Computed values

Calculations on double perovskite InSr<sub>2</sub>SbO<sub>6</sub> (temperature: 300 K) with r2SCAN yield an a-axis lattice thermal conductivity of 3.8 W/m-K, a lattice contribution to the b-axis thermal conductivity of 3.7 W/m-K and a lattice thermal conductivity along the c axis of 3.9 W/m-K.
With r2SCAN, we obtain for La14Ru3Pt6 [P3m1] a per-atom electron population of the occupied Pt(5d) states of 8.9 and a normalized first moment of the occupied Pt 5d projected density of states about E<sub>F</sub> of -3.54 eV.
Calculations on RbAg2TiCl8 [P-1] with r²SCAN+rVV10 yield a nearest-neighbour Ti–Cl distance of 2.31 Å, a nearest-neighbour Ag–Cl distance of 2.48 Å and a nearest-neighbour Rb–Cl distance of 3.22 Å.
With HISS, we obtain for Ga<sub>2</sub>MoTi<sub>3</sub> [#123] a theoretical VBM–CBM gap of 0.00 eV.
Calculations on P-6m2 InSe(0001) on P-3m1 La2O3(0001) with r²SCAN+rVV10 yield a work of interfacial separation of 0.41 J/m², a shortest film–substrate distance of 3.41 Å and an interface dipole of -0.17 eV.
Calculations on Ge<sub>7</sub>S<sub>8</sub> [#44] with r²SCAN+D4 yield a net spin moment of 0.00 μ_B/atom.
Calculations on InNaFr<sub>2</sub>Br<sub>6</sub> [#225] with r²SCAN+rVV10 yield an average QTAIM atomic volume of Fr of 43.1 Å³, an average QTAIM atomic volume of Na of 9.2 Å³, an average QTAIM atomic volume of In of 14.8 Å³ and an average QTAIM atomic volume of Br of 38.7 Å³.
With MACE-MPA-0 (machine-learned potential), we obtain for SnInRh [#46] a ΔH<sub>f</sub> of -0.38 eV atom⁻¹.
Calculations on IrCu<sub>3</sub>La<sub>6</sub>Sr<sub>2</sub>O<sub>16</sub> [#12] with r²SCAN+U yield an energy separation between the spin-up and spin-down valence band maxima of 0.24 eV and an energy separation between the spin-up and spin-down conduction band minima of 0.97 eV.
Calculations on IrRhMn<sub>2</sub> [#139] with r2SCAN yield a Mn-3d N(E<sub>F</sub>) per eV per Mn atom of 0.36, a Rh-4d N(E<sub>F</sub>) per eV per Rh atom of 0.74 and an Ir-5d N(E<sub>F</sub>) per eV per Ir atom of 0.79.
Calculations on glassy 76.5SiO<sub>2</sub>–15.4Na<sub>2</sub>O–8Al<sub>2</sub>O<sub>3</sub> (mol%) with r²SCAN with HSE06's shift (remark: a learned potential made the glass) yield a theoretical Tauc bandgap E<sub>g</sub> of 6.236 eV and a refractive index (633 nm) of 1.507.
With r²SCAN+rVV10, we obtain for Ag2BiAuCl6 [P1] a nearest-neighbour Au–Cl distance of 2.30 Å, a nearest-neighbour Ag–Cl distance of 2.50 Å and a nearest-neighbour Bi–Cl distance of 2.63 Å.
With r²SCAN+rVV10, we obtain for Sc<sub>2</sub>Ag<sub>5</sub>Cl<sub>12</sub> [#12] a density of electronic states at ε<sub>F</sub> of 0.086 per eV per atom.
With r²SCAN+rVV10, we obtain for C<sub>6</sub>H<sub>16</sub>CdN<sub>2</sub>O<sub>11</sub> [#15] a distance to the convex hull of 83 meV atom⁻¹, an atomisation energy per atom of 4.37 eV atom⁻¹ and a theoretical density of 2.18 g/cm³.
With r2SCAN, we obtain for Sc<sub>4</sub>GeP<sub>2</sub> [#63] a per-atom electron population of the occupied P(3p) states of 4.1 and a normalized first moment of the occupied P 3p projected density of states about E<sub>F</sub> of -3.34 eV.
With OFR2, we obtain for PrRu4P12 [Im-3] a ΔH<sub>f</sub> of -0.71 eV atom⁻¹.
With HSE06, we obtain for BiTlO<sub>3</sub> [#161] a min[E<sub>CB2</sub>(k) − E<sub>CB1</sub>(k)] for k near the CBM (HSE06, up to 5 eV) of 1.26 eV.
Calculations on Ge<sub>3</sub>WN<sub>4</sub> [#26] with r2SCAN yield a theoretical density of 7.49 g/cm³, an energy above the lowest-energy combination of other phases of 16 meV atom⁻¹, an atomisation energy per atom of 5.09 eV atom⁻¹ and a D(E<sub>F</sub>) of 0.05 per eV per atom.
Calculations on Ba<sub>2</sub>GeSe [#63] with HSE06 yield a theoretical VBM–CBM gap of 0.00 eV.
Calculations on MnAsO3 [Pnma] with r²SCAN+U yield a theoretical density of 4.34 g/cm³ and an energy above the lowest-energy combination of other phases of 80 meV atom⁻¹.
Calculations on Ag5RhBr12 [C2/m] with r²SCAN+rVV10 yield a principal EFG component V<sub>zz</sub> at the Rh site of -1.52 ×10²¹ V/m² and an electric field gradient asymmetry η at the rhodium nucleus of 0.58.
Calculations on BaSI [Immm] with PBEsol+D3 yield a harmonic average of the effective mass of holes over crystal directions of 3.014 m_0.
Calculations on MgRh2Ga4 [P42/mnm] with r2SCAN yield an unscreened plasma frequency of 4.22 eV, an rms band velocity at the Fermi level of 5.76 ×10⁵ m/s, a ρ<sub>0λ</sub> product of 16.9 ×10⁻¹⁶ Ω m², a ħω_p,min of 3.81 eV, a Drude plasma energy (maximum over directions) of 4.41 eV and a product of resistivity and electron mean free path along the most favourable axis of 16.0 ×10⁻¹⁶ Ω m².
Calculations on C<sub>14</sub>H<sub>18</sub>Cl<sub>2</sub>HgN<sub>2</sub> [#117] with r²SCAN+rVV10 yield a B<sub>0</sub> of 14 GPa.